Simulation summary

Compound  Symmetry  Functional  Density [g/cm³]  Cohesive energy [eV/atom]  States at Fermi level [per eV per atom]
TaAlB4  P6/mmm  r2SCAN  7.90  6.43  0.11